First-principles data

Q: What does r2SCAN give for LaMg₇Zn₅ (Imm2)?
A: The plasma frequency along the a axis is 5.8 eV, the b-axis plasma energy is 3.7 eV and the plasma energy along the c axis is 3.7 eV.